Calculated properties

Tb2O2S [P-3m1, No. 164], 300 K
functional: r²SCAN
lattice thermal conductivity within one 100 nm grain (a): 11 W/(m K)
lattice thermal conductivity within one 100 nm grain (b): 11 W/(m K)
lattice thermal conductivity within one 100 nm grain (c): 5.1 W/(m K)